First-principles data

According to r2SCAN+SOC, MoFeIr2 (space group I4/mmm) has a μ₀M_spin of 0.55 T. According to hybrid DFT (HSE06), a (001) slab of lead tin sulfide PbSnS3 (space group Pnma, #62) (S termination above Pb, from the bulk band edges) has a surface electron affinity of 4.2 eV. At the r2SCAN+rVV10 level, CuGaTe2(110) on a TlI(010) substrate shows a work of separation of 0.255 J m-2, a shortest nearest-neighbour distance across the interface of 2.71 Å and an interface dipole of 0.593 eV. At the r2SCAN+rVV10 with HSE06 band edges level, N on Se's site in β-GaSe (space group P63/mmc) shows a ZPL (e⁻ capture at q = 0) of 1.66 eV, a d_FC (electron capture, initial charge state 0) of 0.18 eV, a ⟨ħω⟩ (e⁻ capture, initial q = 0) of 29 meV, a lower bound on the Huang–Rhys factor S for electron capture in charge state 0 of 6.1, a classical NMP barrier (e⁻ capture, initial charge state 0) of 3.14 eV and a luminescence band maximum for radiative capture of an electron by the defect with charge 0 of 1.48 eV. According to r2SCAN+rVV10, K2SnCl4 (potassium tetrachlorostannate(II)) (space group Cmmm, #65) has an electron density-of-states effective mass of 3.3 mₑ, an effective conduction band density of states (300 K) of 1.5e+20 cm⁻³, a spacing of the two lowest CBs of 1.10 eV, an effective mass of holes of 4.1 mₑ, a m*_DOS,h of 4.4 mₑ and an effective valence band density of states (300 K) of 2.3e+20 cm⁻³. At the DFT (r2SCAN) level, Ag4Zn5Ga2 (space group C2/m) shows an intraband plasma frequency of 6.85 eV, a root-mean-square Fermi velocity of 10.9 ×10⁵ m/s, a product of electrical resistivity ρ and carrier mean free path λ of 12.1 ×10⁻¹⁶ Ω m², a lowest free-carrier plasma energy of 6.69 eV, a largest principal plasma frequency of 7.14 eV and a ρ_0λ along the best axis of 11.8 ×10⁻¹⁶ Ω m². According to r2SCAN with HSE06 band edges, the point defect Si_B in dolomite-type barium titanium borate (growth conditions most conducive to defect formation) (remark: further charges may be stable; The perfect crystal gains by a distortion that a defect or a carrier set off in another calculation, so it is probably unstable at 0 K, and these numbers are for the undistorted form) has a defect formation energy at the valence band maximum (q = +1) of -2.03 eV, a defect formation energy at the valence band maximum (q = 0) of 1.22 eV and a defect formation energy at the valence band maximum (q = -1) of 6.29 eV. At the DFT (r2SCAN) level, the scandium manganese boride ScMn4B4 (space group P42/n, #86) shows an atomic volume of 10 Å^3/atom. According to r2SCAN+rVV10, the rubidium lanthanum cerium selenide Rb2LaCeSe4 (space group P2/m, #10) has a cerium 4f occupation number per atom of 1.2, a VBM-referenced center of mass of the occupied Ce 4f partial DOS of -0.23 eV, a selenium 4p occupation number per atom of 4.8 and a VBM-referenced center of mass of the occupied Se 4p partial DOS of -2.53 eV. According to MACE-MPA-0 (machine-learned potential), the sodium calcium lanthanum bromide NaCaLaBr6 (space group P3, #143) has a lowest zone-center optical phonon frequency (negative if imaginary) of 44.76 cm⁻¹. According to hybrid DFT (HSE06), LiTaO3 (space group Pm-3m) (remark: doubtful) has a harmonic mean of the directional hole effective masses of 1.585 mₑ. According to r2SCAN+rVV10, RbSnAs (space group P63mc) has an E_above_hull of 0.0 meV per atom, a cohesive energy of the solid of 2.94 eV per atom, a ρ of 4.68 g/cm^3 and a ΔE_f with SOC of -0.489 eV per atom. According to r2SCAN+rVV10, SiGe(110) on a Sr2B2O5(001) substrate has a work of separation of 1.16 J m-2, a shortest nearest-neighbour distance across the interface of 1.84 Å and an interface dipole of 4.19 eV. At the r2SCAN+SOC level, TlAlGeO4 (space group P31c, #159) shows a valence-band spin splitting of 0.00 meV, an energy separation of the spin-split conduction bands of 0.00 meV and a CB spin-splitting coefficient α of 0.08 eV Å. According to hybrid DFT (HSE06), a (11-20) slab of Al5PAsSb3 (space group R3m, #160) (4.2 Å thick) has a theoretical bandgap of 2.3 eV. At the DFT (r2SCAN) level, the Sr-Au-In compound Sr3Au2In (space group P4/mmm, #123) (remark: metallic, and in good metals electrons carry most of the heat) shows a K/G of 1.95, a longitudinal speed of sound of 3.01 km s⁻¹, a shear wave velocity of 1.66 km s⁻¹, a Debye velocity of 1.85 km s⁻¹, a Debye temperature of 178 K and a minimum lattice thermal conductivity of 0.37 W/(m·K). According to HSE06+SOC, Ga2SeS2 (space group Imm2, #44) has a conductivity-to-relaxation-time ratio (undoped, a direction, 900 K) of 0.00035 ×10¹⁸ per Ω m s, an undoped electrical conductivity over relaxation time along the b axis at 900 K of 0.00011 ×10¹⁸ per Ω m s and a σ_c/τ (undoped, 900 K) of 0.00017 ×10¹⁸ per Ω m s. At the hybrid DFT (HSE06) level, Na2CaSbH (space group P4/mmm) (remark: doubtful: it includes the strain energy of another functional's geometry) shows a ΔH_f of -0.6 eV per atom. According to DFT (r2SCAN), the Ca-Rh-Ga compound Ca6RhGa2 (space group P-62m, #189) has a density of electronic states at ε_F of 0.41 per eV per atom. According to hybrid DFT (HSE06), Li4CrW2SbO12 (space group P1) has a bandgap calculated with spin–orbit coupling (SOC) of 2.74 eV. At the DFT (r2SCAN) level, infinite-layer SrCuO2 (space group P4/mmm, #123) shows an elastic Debye temperature θ_D of 501.5 K. According to optB88-vdW, a (010) slab of Sc-Hf-Au compound ScHfAu4 (space group C2/m, #12) (8.8 Å thick) (remark: doubtful: it includes the strain energy of another functional's geometry) has a surface energy per unit area of 2.0 J m-2. At the PBEsol+DMFT level, a (110) slab of Sc-Fe-Ir-Rh compound ScFeIrRh (space group F-43m, #216) (8.7 Å thick) shows a long-time d-shell moment in the paramagnet (maximum over sites) of 2.858 μB and a largest instantaneous d-electron local moment of 3.013 μB. At the HSE06+D3 level, a two-dimensional crystal of BiSF (space group P3m1, #156) (layer count 3) shows a cleavage energy E_cl of 0.3 J m-2.